Computed values

a SrS(100)/hexagonal CdS(10-10) junction was studied in r2SCAN+rVV10, where its work of separation per unit area equals 0.525 J m-2, its shortest distance across the interface equals 2.66 Å and its dipole-induced potential shift at the interface equals -1.66 eV. Within r2SCAN+rVV10, the Ni(111)–wurtzite-type AlN(10−10) interface (remark: this method failed its lab check) is found to have an interface separation energy of 2.53 J m-2, an adhesion work (no more than twice the surface energy of the metal) of 2.53 J m-2 and a Young's contact angle of 89 deg. Fm-3m ErAs(100) on Pm-3m MgAu(100) was studied in r2SCAN+rVV10, where its work of separation per unit area equals 1.48 J m-2, its shortest distance across the interface equals 2.52 Å and its Φ(film) − Φ(substrate) equals -0.676 eV. Within r2SCAN+rVV10, a Sr4As2O(001)/RuSi(100) junction is found to have a work of separation per unit area of 2.00 J m-2, a shortest distance across the interface of 2.56 Å and a dipole-induced potential shift at the interface of -1.64 eV.